Simulation summary

ZnAlBS₄ (I4̄) / HSE / calculated E_g: 4.1 eV
Y₄Ni₃Sn₄ (R3) / r²SCAN / calculated E_g: 0.0 eV
SrCaO₂ (P4/mmm) / DSH / calculated E_g: 6.5 eV
ScGeTaO₆ (P4₂nm) / revPBE0 / calculated E_g: 4.8 eV
La₅InSe₄ (I4/m), under uniaxial strain of +1% in the [110] direction / r²SCAN / calculated E_g: 0.0 eV
MnV₅Cl₁₂ (C2/m) / HSE / calculated E_g: 3.9 eV
H₃PO₄ (Cm) / r²SCANh / calculated E_g: 7.5 eV
TiNb4Te8 (P63/mmc) / r²SCAN+rVV10 / calculated E_g: 0.0 eV
C₄H₂O₃ (P2₁2₁2₁) / HSE / calculated E_g: 4.3 eV
CuGaₓB₁₋ₓSe₂ (x = 0.5) (I4̄2d), substitutionally disordered alloy / HSE / calculated E_g: 2.0 eV
NbW3Ru2C3 (P3m1) / GGA-PBEsol / calculated E_g: 0.0 eV
Cs₂GeBr₆ (Fm3̄m) / vdW-DF3-opt1 / calculated E_g: 1.0 eV
Zn₂SiGeN₄ (Pc) / HSE / calculated E_g: 4.2 eV
NaGaS₂ (P3̄m1) / LMBJ / calculated E_g: 2.9 eV
TlInS (Cmcm), -0.8% biaxial strain parallel to (001) / r²SCAN+SOC / calculated E_g: 0.0 eV
ScSnSbTe₄ (R3m) / DD-PBE0 / calculated E_g: 0.5 eV